Computed values

Br₅ClCs₂Pb (I4mm); HSE06 hybrid DFT; E_form: -1.30 eV atom⁻¹
H₆MnNa₂ (Fm-3m); RPA@r2SCAN (remark: doubtful: it includes the strain energy of another functional's geometry); E_form: -0.09 eV atom⁻¹
LiPbRhF6 (P-31c); r2SCAN meta-GGA; E_form: -2.38 eV atom⁻¹
Al₂P₂Sr (P6₃/mmc); PBEsol+D3; E_form: -0.75 eV atom⁻¹